Computed values

1. In2PaF7 (space group C2/c): r²SCAN total magnetic moment 0.00 μB per formula unit
2. V4Ru3Cu9 (space group P-6m2): PBE (remark: another spin order may be lower) total magnetic moment 3.95 μB per formula unit
3. Sr17O16(O2) (space group P-6m2): r²SCAN total magnetic moment 0.00 μB per formula unit
4. EuLa2O4I (space group P4/mmm): PBEsol (remark: another spin order may be lower) total magnetic moment 6.0 μB per formula unit